{"formula": "Ni14RhGe", "sg": "Amm2, #38", "xc": "DFT-r2SCAN", "Ni-3d N(EF) per eV per Ni atom": 1.09, "Rh-4d N(EF) per eV per Rh atom": 0.65, "Ge-4s N(EF) per eV per Ge atom": 0.069, "Ge-4p N(EF) per eV per Ge atom": 0.20}
{"formula": "ZrTiTe4", "sg": "P2/m, #10", "xc": "r2SCAN+rVV10", "ΔHf [eV per atom]": -0.9}
{"formula": "BaAg2SbAs", "sg": "P4/nmm, #129", "xc": "r2SCAN+rVV10", "DOS at the Fermi level (SOC included) [per eV per atom]": 0.40}
{"formula": "TiIBr", "sg": "Pmn2_1, #31", "xc": "r2SCAN+U+rVV10", "absolute value of the spin moment μS at the Ti site (SOC included) [μB]": 1.62}
{"formula": "CsC4O3N2H4I", "sg": "P-1", "case": "electrons", "xc": "HSE06 with spin–orbit coupling", "remark": "The electrons are so heavy that they may hop rather than move in bands, which the calculation assumes", "maximum S²σ/τ at 300 K [×10¹⁰ W/(m K² s)]": 1.7, "maximum S²σ/τ at 600 K [×10¹⁰ W/(m K² s)]": 1.3, "maximum S²σ/τ at 900 K [×10¹⁰ W/(m K² s)]": 1.0}
{"formula": "amorphous 25Ga2O3·45SnO2·30ZnO", "xc": "r2SCAN+rVV10", "remark": "a learned potential made the glass", "mass density [g/cc]": 5.92}
{"formula": "NiNbTe", "sg": "P3m1, #156", "case": "constrained to the NiSbTe lattice", "xc": "BEEF-vdW", "remark": "without LO-TO splitting", "maximum zone-center phonon frequency (no LO-TO splitting) [1/cm]": 240}
{"formula": "CaNb2F11", "sg": "Ibam, #72", "xc": "DFT-r2SCAN", "spin polarisation of the current [%]": 100}